1. Pb2S2SeSr (space group Immm): r²SCAN+rVV10 magnetic moment per formula unit 0.00 μB
2. BaBiCuSe3 (space group Pnma): DFT (r2SCAN) magnetic moment per formula unit 0.00 μB
3. Hf4Mn (space group Ibam): DFT (r2SCAN) (remark: another spin order may be lower) magnetic moment per formula unit 1.36 μB
4. S3Se5VW3 (space group P3m1): rev-vdW-DF2 (remark: another spin order may be lower) magnetic moment per formula unit 0.66 μB
5. RbSnTe4Tl3 (space group P-43n): r²SCAN+rVV10 magnetic moment per formula unit 0.00 μB
6. Co7Pd2Y3 (space group R-3m): DFT-PBEsol (remark: another spin order may be lower) magnetic moment per formula unit 8.08 μB
7. Mn12Si5 (space group R32): DFT-PBEsol (remark: another spin order may be lower) magnetic moment per formula unit 16.23 μB
8. O47Sb16SeW8 (space group P1): r²SCANh magnetic moment per formula unit 0.00 μB
9. O5Sn3 (space group P21/c): r²SCAN+rVV10 magnetic moment per formula unit 0.00 μB
10. DyInPd2 (space group Fm-3m): DFT (r2SCAN) (remark: 4f moments left out) magnetic moment per formula unit 0.00 μB
11. F19Fe10O (space group Amm2): r²SCAN+U magnetic moment per formula unit 1.00 μB
12. SrNi4B4 (space group P42/n): DFT (r2SCAN) magnetic moment per formula unit 0.00 μB